Zr2O3S [Pmm2]
functional: SevenNet-0+D3(BJ) (machine-learned potential)
remark: doubtful: it relaxed to a cell whose proportions differ from the given one's by over 8%
unit cell volume: 189.4 Å³
number of formula units Z: 2

Fe5CuSe6 [R-3]
functional: MACE-MPA-0 (machine-learned potential)
unit cell volume (hexagonal axes): 582.9 Å³
number of formula units Z: 3

MgCd3S3Se [P3m1]
functional: DFT (LDA)
unit cell volume: 193.3 Å³
number of atoms in the cell: 8
volume per atom: 24.16 Å³

Hg2HfCl6 [P312]
functional: r²SCAN+rVV10
unit cell volume (Z = 1): 289.0 Å³
volume per atom: 32.11 Å³

MnGa12 [Im-3]
functional: MACE-MPA-0 (machine-learned potential)
unit cell volume (26 atoms): 457.3 Å³

B3AlN2As2 [P3m1]
functional: DFT-PBEsol
unit cell volume: 88.62 Å³
number of formula units Z: 1

chalcopyrite AgGaS2
functional: DFT-PBEsol
unit cell volume: 335.3 Å³
number of formula units Z: 4
volume per atom: 20.96 Å³

Al3Mo2Cu [P4/mmm]
functional: DFT-r2SCAN
unit cell volume (Z = 1): 88.76 Å³
volume per atom: 14.79 Å³